Task: estimate the r²SCAN result for Sr3Pd2O6 (space group C2/c, no. 15).
Answer: lattice vibrational entropy at 50 K 18 J/(mol K), lattice vibrational entropy at 100 K 67 J/(mol K), lattice vibrational entropy at 200 K 168 J/(mol K), lattice vibrational entropy at 298 K 251 J/(mol K), lattice vibrational entropy at 600 K 421 J/(mol K) and lattice vibrational entropy at 1000 K 558 J/(mol K)

Q: What does r2SCAN+rVV10 give for C8H6O6Pb (space group P-1)?
A: The CV,m at 50 K is 50 J/(mol K), the CV,m at 100 K is 105 J/(mol K), the CV,m at 200 K is 176 J/(mol K), the CV,m at 298 K is 233 J/(mol K), the CV,m at 600 K is 357 J/(mol K) and the CV,m at 1000 K is 430 J/(mol K).

Task: estimate the PBEsol+DMFT result for La2NiN2 (space group I4/mmm, no. 139).
Answer: electronic specific-heat coefficient γ 1.260 mJ/(mol K²)

Q: What does r2SCAN, harmonic, at constant volume give for PbLa3O6 (space group R-3, no. 148) (element: Pb)?
A: The molar heat capacity at constant volume at 298 K (harmonic, r²SCAN) is 216 J/(mol K).

Task: estimate the PBEsol+DMFT result for Hf8Co4SnSb3 (space group Cm, no. 8).
Answer: electronic specific-heat coefficient γ 28.77 mJ/(mol K²)

Q: What does r2SCAN+U give for CePuI4 (space group Imma, no. 74)?
A: The energy above the convex hull is 23 meV/atom, the DOS(EF) is 0.53 per eV per atom, the bare Sommerfeld coefficient is 7.44 mJ/(mol K²), the density ρ is 5.71 g/cm^3 and the Fermi-level DOS including spin-orbit effects is 0.67 per eV per atom.

Task: estimate the r2SCAN, harmonic, at constant volume result for MnNi5As (space group P4/mmm, no. 123).
Answer: molar heat capacity at constant volume at 298 K (harmonic, r²SCAN) 161.0 J/(mol K)

Task: estimate the r²SCAN result for Sr2RhN2 (space group I4/mmm).
Answer: energy above the convex hull 62 meV/atom, E_coh 4.33 eV/atom, DOS(EF) 0.61 per eV per atom, bare Sommerfeld coefficient 7.20 mJ/(mol K²) and density ρ 5.36 g/cm^3

Q: What does PBEsol+DMFT give for Sr3MnN3 (space group P63/m)?
A: The electronic specific-heat coefficient γ is 48.272 mJ/(mol K²).

Q: What does r²SCAN give for BaCoRhP2 (space group I-4m2, no. 119)?
A: The energy above the convex hull is 18 meV/atom, the E_coh is 4.76 eV/atom, the DOS(EF) is 0.51 per eV per atom, the bare Sommerfeld coefficient is 5.95 mJ/(mol K²) and the density ρ is 6.26 g/cm^3.

Q: What does r2SCAN+rVV10 give for Ca2NiZn (space group R3m, no. 160)?
A: The energy above the convex hull is 15 meV/atom, the E_coh is 2.92 eV/atom, the DOS(EF) is 0.59 per eV per atom, the bare Sommerfeld coefficient is 5.56 mJ/(mol K²) and the density ρ is 3.22 g/cm^3.

Q: What does r2SCAN+rVV10 give for Hf3Te4 (space group P63/m, no. 176)?
A: The energy above the convex hull is 15 meV/atom, the E_coh is 5.17 eV/atom, the DOS(EF) is 0.33 per eV per atom, the bare Sommerfeld coefficient is 5.53 mJ/(mol K²), the density ρ is 8.63 g/cm^3 and the formation energy with SOC is -0.867 eV/atom.

Task: estimate the r²SCAN result for LiSr2Ge3 (space group Fddd, no. 70).
Answer: energy above the convex hull 0.0 meV/atom, E_coh 3.45 eV/atom, DOS(EF) 0.16 per eV per atom, bare Sommerfeld coefficient 2.22 mJ/(mol K²) and density ρ 4.44 g/cm^3

Task: estimate the r2SCAN+rVV10 result for SrCuSbSe3 (space group P21/m, no. 11).
Answer: lattice vibrational entropy at 50 K 40.2 J/(mol K), lattice vibrational entropy at 100 K 107.4 J/(mol K), lattice vibrational entropy at 200 K 198.6 J/(mol K), lattice vibrational entropy at 298 K 255.6 J/(mol K), lattice vibrational entropy at 600 K 358.8 J/(mol K) and lattice vibrational entropy at 1000 K 435.0 J/(mol K)

Task: estimate the PET-OMAD-S (machine-learned potential) result for CdCN2 (space group R-3m, no. 166).
Answer: orientation-averaged linear thermal expansion coefficient αL(300 K) 9.418 ppm/K, Grüneisen constant γ at room temperature 1.077, Cp at room temperature 71.28 J/(mol K) and entropy S at T = 298.15 K 86.80 J/(mol K)

Q: What does r²SCAN give for Sr2MgCu4Sn3 (space group P-4m2, no. 115)?
A: The energy above the convex hull is 56 meV/atom, the E_coh is 3.40 eV/atom, the DOS(EF) is 0.42 per eV per atom, the bare Sommerfeld coefficient is 9.8 mJ/(mol K²), the density ρ is 6.16 g/cm^3 and the formation energy with SOC is -0.332 eV/atom.

Task: estimate the r2SCAN+U result for orthoferrite TmFeO3.
Answer: lattice vibrational entropy at 50 K 7.0 J/(mol K), lattice vibrational entropy at 100 K 25.0 J/(mol K), lattice vibrational entropy at 200 K 66.0 J/(mol K), lattice vibrational entropy at 298 K 101.0 J/(mol K), lattice vibrational entropy at 600 K 177.5 J/(mol K) and lattice vibrational entropy at 1000 K 238.5 J/(mol K)

Q: What does r²SCAN give for Sc2CrInC (space group P4/mmm, no. 123)?
A: The energy above the convex hull is 28 meV/atom, the E_coh is 4.84 eV/atom, the DOS(EF) is 0.40 per eV per atom, the bare Sommerfeld coefficient is 4.65 mJ/(mol K²) and the density ρ is 5.26 g/cm^3.

Q: What does r2SCAN+rVV10, harmonic, at constant volume give for Y2Sn3Sb (space group Amm2, no. 38) (element: Sn)?
A: The molar heat capacity at constant volume at 298 K (harmonic, r²SCAN) is 145.2 J/(mol K).

Task: estimate the PBEsol+DMFT result for L12 Pd3Sn (space group Pm-3m, no. 221) ((110)-plane biaxial strain: +1%).
Answer: electronic specific-heat coefficient γ 1.560 mJ/(mol K²)

Q: What does PBEsol+DMFT give for HfZrNiCo (space group F-43m, no. 216)?
A: The electronic specific-heat coefficient γ is 11.708 mJ/(mol K²).

Q: What does r2SCAN, harmonic, at constant volume give for FeBe2 (space group Fd-3m, no. 227)?
A: The molar heat capacity at constant volume at 298 K (harmonic, r²SCAN) is 51.3 J/(mol K).

Q: What does PBEsol+DMFT give for NbTiMn4 (space group F-43m) (on the lattice of HfTiMn4)?
A: The electronic specific-heat coefficient γ is 46.302 mJ/(mol K²).

Q: What does r²SCAN give for ZrMoFe (space group Amm2)?
A: The energy above the convex hull is 65 meV/atom, the E_coh is 5.43 eV/atom, the DOS(EF) is 0.72 per eV per atom, the bare Sommerfeld coefficient is 5.10 mJ/(mol K²) and the density ρ is 8.10 g/cm^3.